Compound & Symmetry & Functional & Remark & Total magnetic moment per formula unit [μB] \\
\hline
Rh2Co2Zr7 & Imm2 & r²SCAN & - & 0.00 \\
MnCdTe2 & Cm & HSE06 & - & 0.00 \\
Be2RhMn & Fm-3m & r²SCAN & - & 3.34 \\
trilithium tantalate & C2/m & r²SCAN & - & 0.00 \\
K2GeP2 & Ibam & r2SCAN+rVV10 & - & 0.00 \\
CuAl2-type iron distannide & - & PBEsol+SOC & other calculations of this phase find no net moment & 1.40 \\
manganese ditelluride & Pnnm & r²SCAN & - & 0.00 \\
PdMnF6 & R-3 & r2SCAN+U & - & 0.00 \\
AuNaI2 & P-42m & r2SCAN+rVV10 & - & 0.00 \\
half-Heusler lanthanum platinum bismuthide & - & r²SCAN & - & 0.00 \\
Sc4BiTe3 & I4/mmm & r2SCAN+rVV10 & - & 0.00 \\
Bi2CuMn2 & P-6m2 & r²SCAN & - & 8.1 \\